BiGaO3 (space group Pm)
functional: r2SCAN
total magnetic moment: 0.00 μB per formula unit

ZnHfZrN3 (space group R3m)
functional: r2SCAN
remark: the magnetic order is undecided
total magnetic moment: 0.85 μB per formula unit